zircon-type ZrSiO4 by r²SCAN → maximum polar LO phonon wavenumber 1100 cm^-1
orthorhombic Ca2SnO4 (dicalcium stannate) (space group Pbam), chlorine incorporated on the oxygen sublattice, 4g position, fractional coordinates 0.23, 0.05, 0, growth environment where the defect forms most readily by r2SCAN with HSE06 band edges → formation energy E_f of the defect with charge -1 for a Fermi level at the top of the valence band 7.42 eV